First-principles data

scheelite lutetium niobate (LuNbO4) by r2SCAN => isochoric heat capacity (50 K) 20.4 J/(mol K), isochoric heat capacity (100 K) 51.0 J/(mol K), isochoric heat capacity (200 K) 91.2 J/(mol K), isochoric heat capacity (298 K) 113.4 J/(mol K), isochoric heat capacity (600 K) 138.0 J/(mol K), isochoric heat capacity (1000 K) 145.2 J/(mol K)